{"compound": "CaYPt", "space_group": "P6̄2m, no. 189", "method": "r²SCAN", "3d-projected local density of states at the Fermi level per eV per calcium atom": 0.54, "4d-projected local density of states at the Fermi level per eV per yttrium atom": 1.58, "5d-projected local density of states at the Fermi level per eV per platinum atom": 0.18}
{"compound": "Mn2FeC", "space_group": "P21/c", "method": "r²SCAN", "3d-projected local density of states at the Fermi level per eV per manganese atom": 0.53, "3d-projected local density of states at the Fermi level per eV per iron atom": 0.61, "2p-projected local density of states at the Fermi level per eV per carbon atom": 0.13}
{"compound": "LaPd₂Zn₄", "space_group": "P4₂/mnm, no. 136", "method": "r²SCAN", "5d-projected local density of states at the Fermi level per eV per lanthanum atom": 0.86, "4f-projected local density of states at the Fermi level per eV per lanthanum atom": 0.086, "4d-projected local density of states at the Fermi level per eV per palladium atom": 0.12, "3d-projected local density of states at the Fermi level per eV per zinc atom": 0.007}
{"compound": "CaPd₄In₆", "space_group": "I4̄2m, no. 121", "method": "r²SCAN", "3d-projected local density of states at the Fermi level per eV per calcium atom": 0.42, "4d-projected local density of states at the Fermi level per eV per palladium atom": 0.19, "5s-projected local density of states at the Fermi level per eV per indium atom": 0.070, "5p-projected local density of states at the Fermi level per eV per indium atom": 0.62}